Simulation summary

FrInTe2 in No. 194 was studied in HSE06, where its crystallographic density Dx equals 6.401 g/cc, its average distance from each atom to its closest neighbor equals 3.235 Å, its unit-cell parameter a equals 4.444 Å, its c-axis length equals 18.00 Å and its average of the 6 shortest interatomic distances from the In site equals 3.022 Å.